Simulation summary

W2Cr4Al3C3 (#15) was studied in DFT (r2SCAN), where its calculated fundamental gap including spin–orbit effects equals 0.00 eV.
Within r²SCAN+rVV10, Y2Ga2AlN5 (#166) is found to have an electron effective mass of 0.37 m_0.
Within r²SCAN+U and HSE06, NiRhF4 (#2) is found to have a highest polar LO phonon frequency of 657 cm⁻¹.
Within GW (G0W0@PBE), Rb2SrZn2S4 (#12) (on the lattice of Cs2SrZn2S4) is found to have a calculated bandgap energy of 3.53 eV.
Within r²SCAN+rVV10, C10H6Br6HgN2 (#12) is found to have a Bader volume averaged over Hg sites of 19.9 Å^3, a Bader volume averaged over C sites of 10.1 Å^3, a Bader volume averaged over N sites of 13.9 Å^3, a Bader volume averaged over H sites of 5.8 Å^3 and a Bader volume averaged over Br sites of 35.9 Å^3.
Within r²SCAN+U, NaPuWO4(SeO4) (I-4) is found to have a per-atom electron population of the occupied Pu(6d) states of 1.1, an occupied Pu 6d band centre relative to the VBM of -5.50 eV, a per-atom electron population of the occupied Pu(5f) states of 5.1, an occupied Pu 5f band centre relative to the VBM of -0.80 eV, a per-atom electron population of the occupied W(5d) states of 3.1 and an occupied W 5d band centre relative to the VBM of -5.96 eV.
Within PBE0, the Al_Si–S_O complex in α-quartz silicon(IV) oxide is found to have a transition level ε(+2/+1) measured from the VBM of 2.00 eV, a transition level ε(+1/0) measured from the VBM of 2.20 eV and a transition level ε(0/-1) measured from the VBM of 3.41 eV.
Within hybrid DFT (HSE06), V_O in Y2O3 glass (remark: this method failed its lab check; a learned potential made the glass) is found to have a σ of ε(+2/+1) − E_VBM over sites of 0.45 eV and a σ of ε(-1/-2) − E_VBM over sites of 0.13 eV.
La15In4Ga (#123) was studied in DFT (r2SCAN), where its per-atom electron population of the occupied La(5d) states equals 2.3, its La 5d-band center vs. E_F (occupied states) equals -1.05 eV, its per-atom electron population of the occupied La(4f) states equals 0.1, its La 4f-band center vs. E_F (occupied states) equals -0.75 eV, its per-atom electron population of the occupied In(5s) states equals 1.2 and its In 5s-band center vs. E_F (occupied states) equals -5.16 eV.
the Pd2As/GaN(0001) interface was studied in r²SCAN with HSE06 band edges (remark: this method failed its lab check), where its Schottky barrier to the conduction band equals 0.94 eV and its Schottky barrier to the valence band equals 2.21 eV.
Within r²SCAN + SOC, CoPd2 (#62) is found to have a spin contribution to the magnetization of 0.78 T.
Y3ZnAl3Sn2 (P-62m) was studied in DFT (r2SCAN), where its ρ × λ (worst axis) equals 25.5 ×10⁻¹⁶ Ω m².
NaCdSb (Pnma) was studied in r²SCAN and r²SCAN+rVV10, where its highest polar LO phonon frequency equals 170 cm⁻¹.
Within DFT (r2SCAN), LaCeSbO2 (#107) is found to have a modulus of the Ce atomic spin moment with SO coupling of 0.60 μB.
Within DFT (r2SCAN), MgAg4 (C2/m) is found to have a per-atom electron population of the occupied Ag(4d) states of 9.9 and an Ag 4d-band center vs. E_F (occupied states) of -4.95 eV.
ScVFe2 (P4/mmm) was studied in DFT (r2SCAN) (remark: metallic, and in good metals electrons carry most of the heat), where its Pugh ratio (K/G) equals 1.71, its longitudinal elastic wave velocity (v_l) equals 5.36 km/s, its speed of sound (transverse waves) equals 3.07 km/s, its v_m equals 3.41 km/s, its Debye temperature (Θ_D) equals 416 K and its minimal lattice thermal conductivity (k_min) equals 1.1 W m⁻¹ K⁻¹.
Within r²SCAN+rVV10, Ba4AuZn (#123) is found to have an Au atomic magnetic moment μ(Au) of 0.04 μB and a Zn atomic magnetic moment μ(Zn) of 0.06 μB.
Within r²SCAN+rVV10 with HSE06 band edges, R-3m AgScO2(0001)/F-43m ZnSe(110) is found to have a valence band offset ΔE_v (positive if lower in the substrate) of -0.84 eV and a conduction band offset ΔE_c (positive if lower in the substrate) of 0.34 eV.
Within DFT (r2SCAN), double perovskite La2ZnIrO6 is found to have a pressure derivative of the highest mode frequency of 6.0 cm-1/GPa, a −d ln ω_max/d ln V of 1.50, a γ_min for phonon modes with ω ≥ 50 cm-1 of -0.59 and a bulk modulus B of 167 GPa.
Within r²SCAN+rVV10, Li2NbBr6 (#148) is found to have a Nb atomic magnetic moment μ(Nb) of 0.70 μB.
Within PET-OMat-S (machine-learned potential), SrCa3Pt2Pd (#160) (R3m order with 50% unlike pairs) is found to have an average volume per atom of 25.6 Å3/atom.
Within r²SCAN+rVV10, cubic double perovskite caesium silver antimony iodide is found to have an enthalpy of formation of -0.95 eV atom⁻¹.
La2CuGa3 (#25) was studied in DFT (r2SCAN), where its Bader volume averaged over La sites equals 24.1 Å^3, its Bader volume averaged over Cu sites equals 20.8 Å^3 and its Bader volume averaged over Ga sites equals 23.8 Å^3.
Within DFT (r2SCAN), Na3WO4Cl (#129) is found to have an incompressibility of 40 GPa.
Within DFT (r2SCAN), the (0001) surface of ZnTi3N2 (#194) (outermost layer Zn, subsurface Ti and, on the other side, outermost layer Ti, subsurface N) is found to have a mean surface energy γ of 1.92 J/m² and a directionally averaged mean tensile surface stress f of 1.2 N/m.
Within DFT (r2SCAN), the Mössbauer signal from 193Ir nuclei in Ir6ZnGa5 (#71) is found to have a ⟨δ⟩ relative to Ir metal of -1.25 mm/s.
Within DFT (r2SCAN), WRh6Sb (#123) is found to have an interband ε_2 at 0.5 eV of 27, an interband ε_2 at 0.75 eV of 27, an interband ε_2 at 1 eV of 50, an interband ε_2 at 1.25 eV of 53, an interband ε_2 at 1.5 eV of 67 and an interband ε_2 at 2 eV of 53.
Fr2EuAgBr6 (Fm-3m) was studied in r²SCAN+rVV10, where its μ_0M equals 0.20 T and its spin polarization at the Fermi level equals 99 %.
Within hybrid DFT (HSE06), the In_Zn–V_O complex in wurtzite zinc monoxide is found to have a pairing energy (Fermi level at the valence band maximum, energy cost of separating the pair) of -1.29 eV, a pairing energy (Fermi level in the middle of the gap, energy cost of separating the pair) of -0.16 eV, a pairing energy (Fermi level at the conduction band minimum, energy cost of separating the pair) of 0.57 eV and a pairing energy (neutral pair from neutral constituents, energy cost of separating the pair) of 0.57 eV.
Within DFT (r2SCAN), GaTaO4 (gallium orthotantalate) (#65) is found to have a V_zz(Ga) of 5.52 ×10²¹ V/m², an asymmetry parameter of the electric field gradient at Ga of 0.71, a Ga quadrupolar coupling constant C_Q (absolute value) of 22.8 MHz, a maximum gallium nuclear quadrupole resonance (NQR) frequency of 12.3 MHz, a V_zz(Ta) of 18.8 ×10²¹ V/m² and an asymmetry parameter of the electric field gradient at Ta of 0.82.
Cd5SeS4 (#36) (temperature: 300, mass of: Se, mass: 32.1) was studied in Boltzmann equation in r²SCAN, with Se's mass set to 32.1, where its directionally averaged κ_L at 300 K from the r2SCAN phonon BTE with one element's mass altered equals 8.52 W m⁻¹ K⁻¹, its phonon thermal conductivity κ_ph in the highest-κ direction at 300 K, from the Boltzmann equation with r2SCAN and a modified mass for one element equals 9.73 W m⁻¹ K⁻¹, its lattice thermal conductivity along the least conductive direction at 300 K (BTE, r2SCAN, one element's atomic mass modified) equals 7.72 W m⁻¹ K⁻¹, its ratio of κ_ph along the most conductive direction to that along the least conductive at 300 K with one element assigned a different mass (Boltzmann transport, r²SCAN meta-GGA) equals 1.26, its mean phonon thermal conductivity of the isotopically pure crystal at 300 K from the Boltzmann transport equation in r2SCAN, with the mass of one element altered equals 8.78 W m⁻¹ K⁻¹ and its r²SCAN BTE mode-averaged phonon linewidth normalized by frequency at 300 K with mass substitution on one element equals 0.85 %.
Within DFT (r2SCAN), LiTlCl2 (#63) is found to have an electron effective mass of 0.58 m_0.